DFT results

Within r2SCAN + spin-orbit coupling, monoclinic Fe2Pd8In in C2/m, No. 12 is found to have a magnetocrystalline anisotropy coefficient of 0.69 MJ/m³, a MAE of 0.35 meV per magnetic atom, a magnetocrystalline anisotropy field μ₀H_A of 2.9 T, a dimensionless magnetic hardness (κ) of 1.59, a BH_max limit of 68 kJ/m³ and a spin magnetization of 0.59 T. Within r2SCAN+U+rVV10, FeTeBr7 in P1 is found to have a band center ε_4p − E_VBM of occupied Br states of -1.50 eV. I41/amd YPO4(100) on Pnma SrGd2O4(100) was studied in r2SCAN+rVV10 with HSE06 band edges (remark: 4f levels left out), where its valence band offset E_v(YPO4) − E_v(SrGd2O4) equals -1.75 eV and its conduction band offset E_c(YPO4) − E_c(SrGd2O4) equals 1.04 eV. rhombohedral CsNO3 in R32, No. 155 was studied in r²SCAN, where its lowest ω_opt(Γ) (< 0 if imaginary) equals -60.28 cm^-1. monoclinic LuGeO3Cl in C2/m, No. 12 was studied in r2SCAN + spin-orbit coupling, where its valence-band spin-splitting energy equals 0.00 meV, its α (VB spin splitting) equals 0.00 eV Å, its conduction-band spin splitting equals 0.00 meV and its spin-splitting parameter α of the conduction band equals 0.00 eV Å. Within r²SCAN, orthorhombic La2Ga3Si in Pmm2, No. 25 is found to have a spectral extent of optical hyperbolicity of 0.00 eV and an avg. Im ε_inter for λ from 800 to 2500 nm of 17. monoclinic Ti4CoSe8 in C2/m, No. 12 was studied in PBEsol, where its average first-shell bond length around the Se site equals 2.517 Å. YAu2Te3 in C2/m was studied in r2SCAN+rVV10, where its number of electrons in occupied 4d states per Y atom equals 2.1, its number of electrons in occupied 5d states per Au atom equals 9.7, its centre of gravity of the occupied Au 5d states with respect to the Fermi energy equals -4.12 eV, its number of electrons in occupied 5s states per Te atom equals 1.8, its centre of gravity of the occupied Te 5s states with respect to the Fermi energy equals -11.10 eV and its number of electrons in occupied 5p states per Te atom equals 4.4.